Formula & Space group & Theory & Result \\
\hline
ordered Sc$_{0.75}$Al$_{0.25}$N & No. 187 & PET-MAD-S 1.6 (machine-learned potential) & unit cell volume (8 atoms) 100.4 Å³ \\
RbBaAs & No. 216 & DFT (LDA) & unit cell volume 465.4 Å³; number of atoms in the cell 12 \\
Mg$_2$Sc$_2$Te$_5$ & No. 123 & r2SCAN+rVV10 & unit cell volume 254.2 Å³; number of formula units Z 1 \\
ZnSn$_2$Sb & No. 122 & r2SCAN+rVV10 & unit cell volume 502.1 Å³; number of atoms in the cell 16 \\
TaMo$_4$ & No. 166 & DFT-r2SCAN & unit cell volume (hexagonal axes) 240.5 Å³; number of atoms in the cell 15 \\
Y$_3$IrTe$_2$ & No. 164 & DFT-r2SCAN & unit cell volume (6 atoms) 168.1 Å³; volume per atom 28.01 Å³ \\
3R-calcium disilicide & - & DFT-r2SCAN & unit cell volume (hexagonal axes, Z = 3) 201.7 Å³; volume per atom 22.41 Å³ \\
Cu$_2$MgSiSe$_2$Te$_2$ & No. 42 & DFT-r2SCAN & unit cell volume (Z = 4) 791.0 Å³ \\
Pb$_2$MgMoO$_6$ & No. 225 & MACE-MPA-0 (machine-learned potential) & unit cell volume (40 atoms) 521.8 Å³ \\
1T-hafnium disulfide & No. 164 & DFT (LDA) & unit cell volume 61.08 Å³; number of formula units Z 1; volume per atom 20.36 Å³ \\
LiBaInCl6 & P312 & DFT-PBEsol & unit cell volume (Z = 1) 246.0 Å³; volume per atom 27.33 Å³ \\
Pd$_5$AgAs$_2$ & No. 71 & DFT-r2SCAN & unit cell volume (Z = 2) 265.1 Å³; volume per atom 16.57 Å³ \\
HfTi$_2$WO$_8$ & No. 44 & DFT-PBEsol & unit cell volume (Z = 2) 267.0 Å³; volume per atom 11.13 Å³ \\
La6PdZn & I4/mmm & DFT-r2SCAN & unit cell volume 509.6 Å³; number of atoms in the cell 16; volume per atom 31.85 Å³ \\
KNdZnTe$_3$ & No. 63 & r2SCAN+rVV10 & unit cell volume 810.0 Å³; number of formula units Z 4 \\
SnTe3 & P4/nmm & DFT (LDA) & unit cell volume (Z = 2) 246.2 Å³ \\
Cu4CdHgSn2Te8 & Amm2 & PET-OMAD-S (machine-learned potential) & unit cell volume 947.9 Å³; number of formula units Z 2 \\
Pd4AuSn & C2 & DFT-PBEsol & unit cell volume (12 atoms) 188.9 Å³ \\
PbCd$_2$ZnSe$_4$ & No. 8 & DFT-r2SCAN & unit cell volume (Z = 4) 927.4 Å³ \\
BiRuFe2O6 & R3 & PET-OMat-S (machine-learned potential) & unit cell volume (hexagonal axes) 359.1 Å³; number of atoms in the cell 30 \\
Ti$_4$InGeC$_2$ & No. 187 & DFT-r2SCAN & unit cell volume (8 atoms) 113.3 Å³ \\
C32H30O8S2 & P-1 & PET-OMAD-S+D3(BJ) (machine-learned potential) & unit cell volume (Z = 1) 667.1 Å³; volume per atom 9.265 Å³ \\
9R copper & - & GFN1-xTB (tight binding) & unit cell volume (hexagonal axes, 9 atoms) 125.9 Å³ \\
HFeSe$_2$ & No. 58 & PET-OMat-S (machine-learned potential) & unit cell volume 112.7 Å³; number of atoms in the cell 8; volume per atom 14.09 Å³ \\